Hf4IrAuSi4 [P4/m, #83] by DFT-LDA → mean density of states in a window of roughly ±0.4 eV centred on EF 0.416 states/eV per atom
NiAs-type vanadium phosphide [P63/mmc, #194], (0001) face, terminated by a half layer of P, with V beneath by DFT (r2SCAN) → surface relaxation Δz of the outer P atoms (relative to the slab center, outward positive) -0.04 angstrom